compound; space group; method; result
Ba4ZnIr2O10; Cmc21, orthorhombic; r2SCAN; magnitude of the Ir spin magnetic moment with spin-orbit coupling 0.70 μ_B
PdAuO2; P63/mmc, hexagonal; r2SCAN; magnitude of the Pd spin magnetic moment with spin-orbit coupling 0.57 μ_B
FePt8Al2; C2/m, monoclinic; r2SCAN; "magnitude of the Fe spin magnetic moment with spin-orbit coupling 3.44 μ_B; net spin moment μS from a spin-orbit calculation 3.96 μB per formula unit"
TlMn2Cl5; Cmcm, orthorhombic; r²SCAN+U+rVV10; magnitude of the Mn spin magnetic moment with spin-orbit coupling 4.45 μ_B
NaOsH2Cl8; C2/m; r²SCAN+rVV10; magnitude of the Os spin magnetic moment with spin-orbit coupling 1.55 μ_B
Zr2MnAu; P4/mmm, tetragonal; r2SCAN; "magnitude of the Zr spin magnetic moment with spin-orbit coupling 0.55 μ_B; magnitude of the Mn spin magnetic moment with spin-orbit coupling 3.64 μ_B; net spin moment μS from a spin-orbit calculation 1.90 μB per formula unit"
Rh2Pt3Sn; Fddd, orthorhombic; r2SCAN; "magnitude of the Rh spin magnetic moment with spin-orbit coupling 0.46 μ_B; magnitude of the Pt spin magnetic moment with spin-orbit coupling 0.17 μ_B; net spin moment μS from a spin-orbit calculation 1.35 μB per formula unit"
Rb3TlNp2S6; C2/m, monoclinic; r²SCAN+rVV10; magnitude of the Np spin magnetic moment with spin-orbit coupling 2.70 μ_B
Rb3LiPu2O9; P-3m1, trigonal; r2SCAN; magnitude of the Pu spin magnetic moment with spin-orbit coupling 1.11 μ_B
PuHfF6; Fm-3m, cubic; r2SCAN; "magnitude of the Pu spin magnetic moment with spin-orbit coupling 4.91 μ_B; net spin moment μS from a spin-orbit calculation 5.82 μB per formula unit"
Tl2HgNpCl6; R3, rhombohedral; r²SCAN+rVV10; "magnitude of the Np spin magnetic moment with spin-orbit coupling 2.72 μ_B; net spin moment μS from a spin-orbit calculation 2.87 μB per formula unit"
MnRuIr6; P-6m2, hexagonal; r2SCAN; magnitude of the Mn spin magnetic moment with spin-orbit coupling 3.51 μ_B